Computed values

We ran r2SCAN+rVV10 on Au(111) on KBr(001) (rock salt structure) (remark: this method failed a lab check: a work of adhesion's change between two substrates) and found that its W_sep is 0.43 J/m2, its interfacial work of adhesion (bounded above by 2γ of the metal) is 0.43 J/m2 and its Young–Dupré contact angle is 130 degrees.
When NiSi (001)/Ca₂Ga₂O₅ (110) is calculated with r2SCAN+rVV10 (remark: this method failed a lab check: work of separation), the W_sep is 1.76 J/m2.
When Mo₃Si (111)/Mg (0001) is calculated with r2SCAN+rVV10, the W_sep is 2.60 J/m2, the minimum interfacial distance is 2.72 Å and the contact potential difference Φ(Mo₃Si) − Φ(Mg) is 0.21 eV.
We ran r2SCAN+rVV10 on the interface between Cu (001) and La₂SiO₅ (1̄01) (remark: this method failed a lab check: a work of adhesion's change between two substrates) and found that its W_sep is 1.02 J/m2, its interfacial work of adhesion (bounded above by 2γ of the metal) is 1.02 J/m2 and its Young–Dupré contact angle is 120 degrees.